Calculated properties

LaMgCuAg (F-43m) was studied in r2SCAN, where its magnetic moment per atom equals 0.00 Bohr magnetons per atom.
KCuSc$_{2}$Te$_{4}$ (R3m, no. 160) was studied in r²SCAN+rVV10, where its magnetic moment per atom equals 0.00 Bohr magnetons per atom.